Calculated properties

| Crystal | Symmetry | Case | Functional | net magnetic moment change Δμ [μB] |
|---|---|---|---|---|
| SnGe3O8 | Immm | neutral Ge vacancy, site 2b at 0 0.5 0.5, Ge-rich | r2SCAN | 0.0 |
| double perovskite Ca₂CrSbO₆ | - | V(Ca) (q = 0), Ca-rich | r2SCAN+U | -2 |
| Ca₂Hf₇O₁₆ | R3̄ | V(Ca) (q = 0), Ca-rich | r2SCAN | 0.0 |
| tetragonal SrMoO₄ | - | V(Mo) (q = 0), Mo-rich | r2SCAN | 0.0 |
| Ba₂ZrSnO₆ | Fm3̄m | V(Sn) (q = 0), Sn-rich | r2SCAN | 0.0 |
| ordered Ge₀.₇₅Si₀.₂₅O₂ | P3₂21 | V(Si) (q = 0), Si-rich | r2SCAN | 0.0 |
| pyrochlore Y₂V₂O₇ | - | Vac(O) (q = 0), site 48f at 0.42 0.12 0.12, O-rich | r2SCAN+U | 2 |
| MgV₂O₄ | I4₁/a | Vac(V) (q = 0), V-rich | r2SCAN+U | 1 |